Q: What does r2SCAN with HSE06 band edges give for V_Zn in ordered ZnTe₀.₂Se₀.₈ (No. 119) (4e (0, 0, 0.19), under optimal growth conditions for forming this defect) (remark: further charges may be stable)?
A: The defect formation energy with E_F halfway between the VBM and CBM is 0.91 eV.

Q: What does r2SCAN with HSE06 band edges give for Be on Zn's site in Zn3BeSe4 (P-43m) (in the growth that favours it most)?
A: The defect formation energy with E_F halfway between the VBM and CBM is 0.08 eV.

Q: What does r2SCAN with HSE06 band edges give for V_Cu in CuNb₃O₈ (No. 14) (at the chemical potential limit most favorable to the defect) (remark: further charges may be stable)?
A: The defect formation energy with E_F halfway between the VBM and CBM is -0.08 eV.

Q: What does r2SCAN with HSE06 band edges give for Pm_Na in NaW₂O₅(AsO₄) (No. 19) (at the chemical potential limit most favorable to the defect) (remark: further charges may be stable)?
A: The defect formation energy with E_F halfway between the VBM and CBM is -1.13 eV.

Q: What does r2SCAN+rVV10 with HSE06 band edges give for Sr vacancy in Sr2ZnP2 (Cmc21) (site 4a at 0 0.03 0, in the growth that favours it most)?
A: The defect formation energy with E_F halfway between the VBM and CBM is 1.78 eV.

Task: estimate the r2SCAN with HSE06 band edges result for Pm on Hg's site in HgBeSe2 (Pna21) (in the growth that favours it most).
Answer: defect formation energy with E_F halfway between the VBM and CBM 1.27 eV

Q: What does r2SCAN with HSE06 band edges give for Mg_Zn in smithsonite (ZnCO₃) (at the chemical potential limit most favorable to the defect)?
A: The defect formation energy with E_F halfway between the VBM and CBM is -0.09 eV.

Task: estimate the r2SCAN with HSE06 band edges result for Eu_Hg in Cu₂HgSiSe₂S₂ (No. 42) (at the chemical potential limit most favorable to the defect) (remark: further charges may be stable).
Answer: defect formation energy with E_F halfway between the VBM and CBM 0.80 eV

Task: estimate the r2SCAN with HSE06 band edges result for Zr_Sc in CaSc₂TiO₆ (No. 146) (lattice site 3a (0 0 0.22), growth environment most favourable for its incorporation) (remark: further charges may be stable).
Answer: defect formation energy with E_F halfway between the VBM and CBM -1.59 eV

Task: estimate the r2SCAN with HSE06 band edges result for V_S in TbSF (No. 129) (at the chemical potential limit most favorable to the defect) (remark: further charges may be stable).
Answer: defect formation energy with E_F halfway between the VBM and CBM -0.75 eV

Q: What does r2SCAN with HSE06 band edges give for Hᵢ in Ca₃Ga₂N₄ (No. 15) (at the chemical potential limit most favorable to the defect)?
A: The defect formation energy with E_F halfway between the VBM and CBM is 1.05 eV.

Task: estimate the r2SCAN with HSE06 band edges result for C_Sb in Pa₃Rh₃Sb₄ (No. 220) (at the chemical potential limit most favorable to the defect).
Answer: defect formation energy with E_F halfway between the VBM and CBM 3.58 eV

Q: What does r2SCAN with HSE06 band edges give for Ga on Al's site in GaAl3N4 (Pm) (site 1a at 0.5 0 0.33, in the growth that favours it most)?
A: The defect formation energy with E_F halfway between the VBM and CBM is 0.06 eV.

Q: What does r2SCAN with HSE06 band edges give for N_O in Pb₃ZrTi₂O₉ (No. 8) (4b site (0.2, 0.25, -0.03), under growth conditions most favorable to the defect)?
A: The defect formation energy with E_F halfway between the VBM and CBM is 2.52 eV.

Q: What does r2SCAN with HSE06 band edges give for V_Ga in FeGa₃ (No. 136) (4c site at fractional coordinates (0, 0.5, 0), growth optimized for forming this defect)?
A: The defect formation energy with E_F halfway between the VBM and CBM is 1.69 eV.

Task: estimate the r2SCAN with HSE06 band edges result for Pm_Sc in ScAl₃C₃ (No. 194) (at the chemical potential limit most favorable to the defect).
Answer: defect formation energy with E_F halfway between the VBM and CBM 0.28 eV

Q: What does r2SCAN with HSE06 band edges give for Cl_Se in PtSnSe (No. 29) (at the chemical potential limit most favorable to the defect) (remark: further charges may be stable)?
A: The defect formation energy with E_F halfway between the VBM and CBM is 0.48 eV.

Q: What does r2SCAN+rVV10 with HSE06 band edges give for In_Cd in wurtzite CdTe (at the chemical potential limit most favorable to the defect) (remark: further charges may be stable)?
A: The defect formation energy with E_F halfway between the VBM and CBM is 0.05 eV.

Q: What does r2SCAN with HSE06 band edges give for V_Ca in CaSc₂O₄ (No. 63) (at the chemical potential limit most favorable to the defect)?
A: The defect formation energy with E_F halfway between the VBM and CBM is 1.43 eV.

Task: estimate the r2SCAN+rVV10 with HSE06 band edges result for Nb on Sn's site in ZnSnSbAs (Cc) (in the growth that favours it most).
Answer: defect formation energy with E_F halfway between the VBM and CBM 2.34 eV

Task: estimate the r2SCAN+rVV10 with HSE06 band edges result for V_Tl in Tl₃BSe₃ (No. 11) (2e (0.19, 0.25, 0.02), under optimal growth conditions for forming this defect).
Answer: defect formation energy with E_F halfway between the VBM and CBM 0.27 eV

Task: estimate the r2SCAN with HSE06 band edges result for Ca vacancy in BaCa(CO3)2 (P21/m) (in the growth that favours it most) (remark: further charges may be stable).
Answer: defect formation energy with E_F halfway between the VBM and CBM -0.53 eV

Q: What does r2SCAN with HSE06 band edges give for a substitutional vanadium impurity at the Cu site in ordered CuGaTe₀.₅S₁.₅ (No. 5) (at the chemical potential limit most favorable to the defect)?
A: The defect formation energy with E_F halfway between the VBM and CBM is 1.35 eV.

Q: What does r2SCAN with HSE06 band edges give for Pd vacancy in LaPdSbO6 (P312) (in equilibrium with the phases into which the crystal would decompose) (remark: further charges may be stable)?
A: The defect formation energy with E_F halfway between the VBM and CBM is 5.71 eV.